Computed values

[SevenNet-l3i5 (machine-learned potential)] HgCdZn2S3Se [Pm]: cell volume V = 192.7 Å³, number of formula units Z = 1
[GGA-PBE] MnTiN [I-4m2]: cell volume V = 139.6 Å³, number of formula units Z = 4
[HSE06+D3] Sm2S3 [Pnma]: cell volume V = 435.4 Å³, number of atoms in the cell = 20
[r²SCAN] AlIn2Pt5 [Pbam]: cell volume V = 258.9 Å³, number of atoms in the cell = 16, volume per atom = 16.18 Å³
[GGA-PBEsol] Zr2HfN [Immm]: cell volume V (Z = 2) = 140.9 Å³
[GGA-PBEsol] Ti2PbCaO6 [Pmm2]: cell volume V (Z = 1) = 126.7 Å³
[SevenNet-l3i5 (machine-learned potential)] Y6Rh2Al5InGe4 [Amm2]: cell volume V (36 atoms) = 723.7 Å³
[r²SCAN+SOC] Cs2NaZnF6 [Fm-3m]: cell volume V (Z = 4) = 658.3 Å³, volume per atom = 16.46 Å³